Computed values

Within r2SCAN+rVV10, Sn3FeTe (No. 221) is found to have a N(E_F) including spin-orbit coupling of 0.008 per eV per atom. PaTe2At2 (C2/m) was studied in r2SCAN+rVV10, where its energy above hull (E_hull) equals 10 meV/atom, its D_calc equals 7.50 g cm⁻³ and its SOC-corrected formation energy equals -0.719 eV per atom. SnRh2Y2 (No. 15) was studied in r2SCAN, where its intraband plasma frequency equals 2.92 eV, its square root of the mean-square Fermi velocity equals 3.14 ×10⁵ m/s, its figure of merit ρ_0λ equals 19.6 ×10⁻¹⁶ Ω m², its smallest principal plasma frequency equals 2.23 eV, its max. plasma freq. equals 3.44 eV and its electrical resistivity times electron mean free path (ρ·λ) for transport along the best axis equals 14.9 ×10⁻¹⁶ Ω m². Within r2SCAN, Ni8LaP5 (No. 59) is found to have a ρλ along the worst axis of 28.0 ×10⁻¹⁶ Ω m². Within r2SCAN, Pt5Pd2Sc (No. 139) (remark: metallic, and in good metals electrons carry most of the heat) is found to have a B/G of 2.85, a speed of sound (longitudinal) of 4.39 km/s, a transverse elastic wave velocity v_t of 2.15 km/s, a Debye sound velocity v_D of 2.41 km/s, a Debye characteristic temperature of 288 K and a theoretical minimum κ_L of 0.78 W m⁻¹ K⁻¹. Co3Mg2P (No. 194) was studied in r2SCAN, where its unscreened Drude plasma energy equals 2.50 eV, its lowest bare plasma energy over all polarisations equals 2.36 eV, its position of the lowest plasmon resonance equals 17.57 eV, its percentage of solar radiation absorbed by an opaque slab equals 45 %, its visible transmittance T_vis at a film thickness of 10 nm equals 22 % and its energy width ΔE of the hyperbolic window equals 0.00 eV. Bi11O20P (No. 1) was studied in r2SCAN, where its first-neighbor distance r(P–O) equals 1.52 Å and its first-neighbor distance r(Bi–O) equals 2.06 Å. AuCu3Hf2 (No. 99) was studied in r2SCAN, where its d ln M/d ln V equals 0.92 and its bulk modulus B equals 152 GPa.